{"compound": "Hf3ZrP4O2", "space_group": "Amm2", "method": "DFT-PBEsol", "unit cell volume (20 atoms) [Å³]": 505.0}
{"compound": "Mg3HgS4", "space_group": "P-43m", "method": "DFT-HSE06", "unit cell volume [Å³]": 187.3, "number of formula units Z": 1}
{"compound": "CoAu2AgIn", "space_group": "P3m1", "method": "r2SCAN+rVV10", "unit cell volume [Å³]": 92.82, "number of atoms in the cell": 5}
{"compound": "La4Zn4SiGe3", "space_group": "C2", "method": "DFT-HSE06", "unit cell volume [Å³]": 552.8, "number of formula units Z": 2}